DFT-r2SCAN gives Zr2BiS [No. 160] a modulus of the sulfur nuclear quadrupole coupling e²Qq/h of 2.68 MHz and a highest ν_NQR(S) of 1.34 MHz.
DFT-r2SCAN gives MgZn4S3Te2 [No. 119] a computed E_gap of 1.8 eV.
r²SCAN+rVV10 predicts that K3Gd3P4S16 [No. 15] has a distance to the convex hull of 0.0 meV/atom, an E_coh of 4.30 eV/atom and a ρ of 3.04 g/cm³.
r²SCAN+rVV10 predicts that CaPb2SnPo2Te2 [Pmmm] has an incompressibility of 43 GPa.
r²SCAN+U+rVV10 gives CoPt(NH3)4(C2O4)2·4H2O [No. 23] a distance to the convex hull of 47 meV/atom, a ρ of 2.51 g/cm³ and a SOC-corrected formation energy of -0.892 eV/atom.
r²SCAN+rVV10 gives CuCo4Pd2Te12 [No. 5] a formation energy of -0.2 eV/atom.
rVV10 predicts that TiSnTaSe6 [No. 156] (under biaxial strain of +1% in the (10-10) plane) has an average volume per atom of 25 Å³ per atom.
DFT-r2SCAN gives LiNb2O5 [No. 63] a plasma frequency along the a axis of 3.2 eV, a plasma frequency along the b axis of 0.25 eV and a ħω_p,c of 0.72 eV.
r²SCAN+U gives PbCuPdF6 [No. 5] a magnitude of the spin contribution to the copper magnetic moment in the presence of SOC of 0.79 μB and a net μ_spin (SOC) of 1.00 μB per formula unit.
DFT-HSE06 predicts that Ga5AlN3As3 [P3m1] (-1.2% biaxial strain in the (0001) plane) has a near-Fermi-level density of states (DOS, window half-width ≈ 0.4 eV) of 0.073 states/eV per atom.
r²SCAN+rVV10 gives Ba2AuBi2 [No. 12] a 11 component of the elastic stiffness tensor in Voigt notation of 59.0 GPa, a 12 component of the elastic stiffness tensor in Voigt notation of 21.9 GPa, a 13 component of the elastic stiffness tensor in Voigt notation of 18.9 GPa, a 22 component of the elastic stiffness tensor in Voigt notation of 73.0 GPa, a 23 component of the elastic stiffness tensor in Voigt notation of 30.1 GPa and a 33 component of the elastic stiffness tensor in Voigt notation of 53.8 GPa.
r²SCAN+rVV10 gives BaMgAs2 [I4/mmm] a main component Vzz of the EFG tensor at Ba of -2.74 ×10²¹ V/m², an asymmetry parameter of the electric field gradient at Ba of 0.00, a modulus of the barium nuclear quadrupole coupling e²Qq/h of 15.7 MHz, a highest ν_NQR(Ba) of 7.83 MHz, a main component Vzz of the EFG tensor at Mg of 0.11 ×10²¹ V/m² and an asymmetry parameter of the electric field gradient at Mg of 0.00.
DFT-r2SCAN gives a statistically disordered mixed crystal of Y0.738La0.262OF [No. 129] an average volume per atom of 14 Å³ per atom.
DFT-r2SCAN gives ScZr2Rh5 [Pbam] a partial DOS of Sc 3d states at EF per eV and Sc atom of 0.20, a partial DOS of Zr 4d states at EF per eV and Zr atom of 0.37 and a partial DOS of Rh 4d states at EF per eV and Rh atom of 0.69.
r²SCAN+U predicts that Rb2NpCl8 [No. 12] has a main component Vzz of the EFG tensor at Rb of 0.94 ×10²¹ V/m², an asymmetry parameter of the electric field gradient at Rb of 0.53, a modulus of the rubidium nuclear quadrupole coupling e²Qq/h of 3.03 MHz and a highest ν_NQR(Rb) of 1.58 MHz.
DFT-r2SCAN predicts that CsNaNpF6 [No. 163] has a density of states effective mass for electrons of 32 m₀, a Nc at 300 K of 4.4e+21 per cm³, an energy difference from the first conduction band to the next with the same spin of 0.00 eV, a separation between the spin-up and spin-down conduction band minima of 0.24 eV, a density-of-states mass md* for holes of 46 m₀ and an effective density of states in the valence band at 300 K of 7.9e+21 per cm³.